formula; space group; system; theory; result
tetragonal IrCuO4; I41md; -; PBEsol+DMFT; γ 6.342 mJ/(mol K²)
Y2CoSnO6; Pmc21; -; PET-OMat, harmonic, at constant volume, on a structure that the potential relaxed and DFT didn't; lattice specific heat Cv at 298 K (harmonic phonons, ML potential) 203 J/(mol K)
orthorhombic Rh2IrIn3; Cmmm; -; DFT-r2SCAN; "formation energy relative to the convex hull 33 meV atom⁻¹; E_coh per atom 4.59 eV atom⁻¹; N(EF) 0.55 per eV per atom; γ_bare 7.80 mJ/(mol K²); density 12.42 g/cm³; formation energy with SOC -0.385 eV atom⁻¹"
cubic Li13In3; Fd-3m; -; DFT-r2SCAN; "formation energy relative to the convex hull 0.0 meV atom⁻¹; E_coh per atom 1.98 eV atom⁻¹; N(EF) 0.15 per eV per atom; γ_bare 5.6 mJ/(mol K²); density 2.46 g/cm³"
monoclinic PtNb2S4Se2; C2/m; -; PBEsol+DMFT; γ 3.465 mJ/(mol K²)
cubic Sc6Sn2C; Fm-3m; -; DFT-r2SCAN; "lowest zone-center optical phonon frequency (negative if imaginary) 106.7 cm^-1; average linear thermal expansion coefficient at 300 K 10.16 ppm/°C; Gruneisen gamma at 300 K 1.318; heat capacity Cp at 300 K 212.49 J/(mol K); entropy at 298.15 K 275.31 J/(mol K)"
NbCoNiAl; F-43m; at 3 GPa; PBEsol+DMFT; γ 17.668 mJ/(mol K²)
tetragonal CoPt4Ni; P4/mmm; +1.5% [100] uniaxial strain; PBEsol+DMFT; γ 70.62 mJ/(mol K²)
cubic BaSnO3; Pm-3m; -; r2SCAN, harmonic, at constant volume; harmonic vibrational heat capacity at 298 K calculated with r2SCAN 103.0 J/(mol K)
tetragonal ScV2Si4; I4/mmm; at p = 8 GPa; PBEsol+DMFT; γ 12.292 mJ/(mol K²)
tetragonal Ni3Pt4Si; I4/mmm; -; DFT-r2SCAN; "formation energy relative to the convex hull 74 meV atom⁻¹; E_coh per atom 5.45 eV atom⁻¹; N(EF) 1.00 per eV per atom; γ_bare 18.88 mJ/(mol K²); density 15.53 g/cm³; formation energy with SOC -0.271 eV atom⁻¹"
rhombohedral YPtAuZn; R3m; -; DFT-r2SCAN; "formation energy relative to the convex hull 71 meV atom⁻¹; E_coh per atom 4.51 eV atom⁻¹; N(EF) 0.46 per eV per atom; γ_bare 4.36 mJ/(mol K²); density 11.65 g/cm³; formation energy with SOC -0.832 eV atom⁻¹"
Cr2Pd9Cu; P4/mmm; -; DFT-r2SCAN; "formation energy relative to the convex hull 6 meV atom⁻¹; E_coh per atom 4.10 eV atom⁻¹; N(EF) 1.36 per eV per atom; γ_bare 38.6 mJ/(mol K²); density 10.7 g/cm³"
orthorhombic ZnPt3O6; Cmmm; element: Zn; r2SCAN, harmonic; "ω_upper/ω_lower of the lowest phonon gap (r2SCAN, 1 if none) 1.03; DFT-r2SCAN zero point energy 72.5 meV atom⁻¹; lattice vibrational entropy (r2SCAN, T = 298 K) 186 J/(mol K); r2SCAN Zn-projected mean phonon frequency ⟨ω⟩ 138 cm^-1; zinc mean force constant ⟨F⟩ calculated with r2SCAN 82 N/m; r2SCAN rms vibrational amplitude of Zn per Cartesian direction at 0 K 0.0457 Å"
rhombohedral Sc7In24SbS48; R3; element: Sb; a learned potential, harmonic, at constant volume, without any electrons' part, on a structure that the potential relaxed and DFT didn't; lattice specific heat Cv at 298 K (harmonic phonons, ML potential) 1816 J/(mol K)
Mg(ClO4)2; P21/c; -; DFT-r2SCAN; "50 K vibrational entropy 21 J/(mol K); 100 K vibrational entropy 64 J/(mol K); 200 K vibrational entropy 139 J/(mol K); 298 K vibrational entropy 200 J/(mol K); 600 K vibrational entropy 343 J/(mol K); 1000 K vibrational entropy 469 J/(mol K)"
orthorhombic Ba3(CN2)2; Immm; -; DFT-r2SCAN; "formation energy relative to the convex hull 37 meV atom⁻¹; E_coh per atom 5.30 eV atom⁻¹; N(EF) 0.12 per eV per atom; γ_bare 2.52 mJ/(mol K²); density 4.75 g/cm³"
rhombohedral Sr3Mn2O6; R-3c; -; r2SCAN+U; "molar heat capacity at constant volume at 50 K 33 J/(mol K); molar heat capacity at constant volume at 100 K 100 J/(mol K); molar heat capacity at constant volume at 200 K 187 J/(mol K); molar heat capacity at constant volume at 298 K 226 J/(mol K); molar heat capacity at constant volume at 600 K 261 J/(mol K); molar heat capacity at constant volume at 1000 K 270 J/(mol K)"
hexagonal Ti4ZnGeC2; P-6m2; -; DFT-r2SCAN; "formation energy relative to the convex hull 53 meV atom⁻¹; E_coh per atom 5.67 eV atom⁻¹; N(EF) 0.38 per eV per atom; γ_bare 7.28 mJ/(mol K²); density 5.44 g/cm³"
triclinic C2H8ONI; P-1; -; r2SCAN+rVV10; "molar heat capacity at constant volume at 50 K 42 J/(mol K); molar heat capacity at constant volume at 100 K 68 J/(mol K); molar heat capacity at constant volume at 200 K 96 J/(mol K); molar heat capacity at constant volume at 298 K 120 J/(mol K); molar heat capacity at constant volume at 600 K 185 J/(mol K); molar heat capacity at constant volume at 1000 K 238 J/(mol K)"
hexagonal TiVMo2N4; P-6m2; -; PBEsol+DMFT; γ 8.584 mJ/(mol K²)
hexagonal SrLaPd2P2; P63/mmc; -; DFT-r2SCAN; "formation energy relative to the convex hull 9 meV atom⁻¹; E_coh per atom 4.74 eV atom⁻¹; N(EF) 0.22 per eV per atom; γ_bare 3.12 mJ/(mol K²); density 6.42 g/cm³"
SrCaMgAsP; Cmc21; -; r2SCAN+rVV10; "50 K vibrational entropy 14.5 J/(mol K); 100 K vibrational entropy 50.5 J/(mol K); 200 K vibrational entropy 114.5 J/(mol K); 298 K vibrational entropy 159.0 J/(mol K); 600 K vibrational entropy 243.0 J/(mol K); 1000 K vibrational entropy 306.0 J/(mol K)"
Pt2Ga3(s); -; -; DFT-r2SCAN; "reaction volume change ΔV/V0 (elements → compound) -7.18 %; formation enthalpy ΔHf -310.0 kJ/mol; E(compound) − E(competing phases) 2.75 kJ/mol; E 128 GPa; bulk elastic modulus 152 GPa; shear modulus of elasticity 47 GPa"